{"formula": "La2FeSn2", "sg": "C2/m", "xc": "DFT (r2SCAN)", "energy above hull (E_hull) [meV per atom]": 146, "cohesive energy (E_coh) [eV per atom]": 4.40, "DOS at EF [per eV per atom]": 0.47, "Sommerfeld constant without mass enhancement [mJ/(mol K²)]": 5.50, "mass per unit volume [g/cm³]": 6.82, "DFT+SOC formation energy [eV per atom]": -0.593}
{"formula": "LaZnAl3", "sg": "I-4m2", "xc": "DFT (r2SCAN)", "energy above hull (E_hull) [meV per atom]": 43, "cohesive energy (E_coh) [eV per atom]": 3.66, "DOS at EF [per eV per atom]": 0.22, "Sommerfeld constant without mass enhancement [mJ/(mol K²)]": 2.65, "mass per unit volume [g/cm³]": 4.59}
{"formula": "SrIrCoSi2 (strontium iridium cobalt silicide)", "sg": "I-4m2, no. 119", "case": "(100)-oriented surface, 4.0 Å thin film", "xc": "PBEsol+DMFT", "electronic specific-heat coefficient γ [mJ/(mol K²)]": 17.365}
{"formula": "intermetallic PtAu3Sn6", "sg": "P21/c, no. 14", "xc": "DFT (r2SCAN)", "energy above hull (E_hull) [meV per atom]": 54, "cohesive energy (E_coh) [eV per atom]": 3.71, "DOS at EF [per eV per atom]": 0.34, "Sommerfeld constant without mass enhancement [mJ/(mol K²)]": 7.9, "mass per unit volume [g/cm³]": 10.46, "DFT+SOC formation energy [eV per atom]": -0.163}
{"formula": "Ti4Ni2P3 (titanium nickel phosphide)", "sg": "Amm2, no. 38", "xc": "PBEsol+DMFT", "electronic specific-heat coefficient γ [mJ/(mol K²)]": 15.327}
{"formula": "B2O6SiSr", "sg": "R-3, no. 148", "xc": "DFT (r2SCAN)", "constant-volume heat capacity at 50 K [J/(mol K)]": 17, "constant-volume heat capacity at 100 K [J/(mol K)]": 48, "constant-volume heat capacity at 200 K [J/(mol K)]": 105, "constant-volume heat capacity at 298 K [J/(mol K)]": 146, "constant-volume heat capacity at 600 K [J/(mol K)]": 206, "constant-volume heat capacity at 1000 K [J/(mol K)]": 231}
{"formula": "intermetallic Sc2AgAu", "sg": "P4/mmm, no. 123", "xc": "DFT (r2SCAN)", "energy above hull (E_hull) [meV per atom]": 18, "cohesive energy (E_coh) [eV per atom]": 4.16, "DOS at EF [per eV per atom]": 0.66, "Sommerfeld constant without mass enhancement [mJ/(mol K²)]": 6.24, "mass per unit volume [g/cm³]": 8.37, "DFT+SOC formation energy [eV per atom]": -0.596}
{"formula": "Ca2MgRh3As4 (calcium magnesium rhodium arsenide)", "sg": "P-4m2, no. 115", "xc": "DFT (r2SCAN)", "energy above hull (E_hull) [meV per atom]": 129, "cohesive energy (E_coh) [eV per atom]": 4.18, "DOS at EF [per eV per atom]": 0.57, "Sommerfeld constant without mass enhancement [mJ/(mol K²)]": 13.4, "mass per unit volume [g/cm³]": 6.31}